DFT results

PBEsol predicts that manganese aluminium boride MAB phase [Cmmm] (remark: other calculations of this phase find no net moment) has a magnetic moment of 0.69 μB/formula unit. r²SCAN+rVV10 gives Ba1 Cl6 Th1 [P-6] a magnetic moment of 0.00 μB/formula unit.